First-principles data

compound, symmetry, system, method, remark, result, experimental value
F-43m ZnS(110) covered by I41/amd Mo2N(100), -, -, r²SCAN+rVV10, -, shortest distance across the interface 2.35 Å; interface dipole potential step ΔV -0.53 eV, -
SnBi2Se4, R-3m, -, r2SCAN meta-GGA, -, optical dielectric constant calculated with r2SCAN 18.91, -
C4H14F2CoN2O6, P21/c, -, HISS, -, net magnetic moment μ 0.10 Bohr magnetons per atom, -
Cu5Au7, C2/m, -, r2SCAN meta-GGA, -, Re(ε) at 633 nm -9.9; ε2 at 633 nm 8.2, -
I4/mmm TiAl3(101) on P63mc CdSe(11-20), -, -, r²SCAN+rVV10, -, shortest distance across the interface 2.37 Å; interface dipole potential step ΔV -0.0424 eV, -
Ca3SnSe4, Cmmm, -, r²SCAN+rVV10 shifted to the HSE06 gap, -, refractive index in the long-wavelength limit 2.63; high-frequency dielectric constant 6.91; 589 nm refractive index 2.88; Δn (long-wavelength limit) 0.019; birefringence at 589 nm 0.049; direct absorption onset at α = 1 μm⁻¹ 2.52 eV, -
HfMgSc2As4, P2/m, -, HSE06 hybrid DFT, -, theoretical energy gap 0.00 eV, -
Te2SO7, Pmn21, "Te vacancy defect, at the defect's most favorable μ limit", r²SCAN+rVV10 with HSE06 band edges, "From another starting structure this defect rearranged the whole cell, so a lower form exists, its energies are upper limits, and its levels may be wrong", formation energy for EF in the middle of the band gap 2.22 eV, -
inverse spinel iron orthotitanate, Imma, -, HSE06 hybrid DFT, -, net magnetic moment μ 0.00 Bohr magnetons per atom, "Fe2TiO4 (spinel, Fd-3m): saturation moment per atom 0.0514 μB"
VTiCa2N4(0 1 2), P21/m, -, r2SCAN meta-GGA, -, specific surface energy 1.24 J m-2, -
InZrCu2, P63/mmc, -, r2SCAN meta-GGA, -, absolute value of the nuclear quadrupole coupling constant of zirconium 7.10 MHz; highest Zr NQR frequency 2.13 MHz; In-site Vzz 13.2 ×10²¹ V/m²; EFG asymmetry parameter η at the In site 0.00; absolute value of the nuclear quadrupole coupling constant of indium 247 MHz; highest In NQR frequency 41.2 MHz, -
Al2Ca3Si2, Immm, -, r2SCAN meta-GGA, -, first-neighbor distance r(Al–Si) 2.47 Å; first-neighbor distance r(Ca–Si) 3.14 Å; first-neighbor distance r(Ca–Al) 3.15 Å, -